Simulation summary

Ca8Cu (space group #225) / PET-OMat-S (machine-learned potential) / conventional cell volume (Z = 4): 1414 Å³
LiV4OF11 (space group P1) / r²SCAN+U / conventional cell volume (17 atoms): 202.0 Å³
YGaTeO6 (space group P-31c) / r²SCAN / conventional cell volume (Z = 2): 220.5 Å³
TiAl3N4 (space group #215) / PET-MAD-S 1.6 (machine-learned potential) / conventional cell volume: 87.15 Å³ / number of formula units Z: 1